Simulation summary

Hg2ZnS2Se in I-4m2
functional: Stillinger-Weber (force field)
unit cell volume: 288.9 Å³
number of atoms in the cell: 12

Nb2Ti2CN3 in Pmmm, No. 47
functional: PET-OMAD-S (machine-learned potential)
volume of the unit cell: 81.07 Å³
number of atoms in the cell: 8

GaPd4La2Ge3 in P-4m2, No. 115
functional: r²SCAN
conventional cell volume: 194.5 Å³
number of atoms in the cell: 10
volume per atom: 19.45 Å³

ZnPd5 in P4/mmm, No. 123
functional: PET-OMAD-S (machine-learned potential)
unit cell volume (6 atoms): 85.52 Å³
volume per atom: 14.25 Å³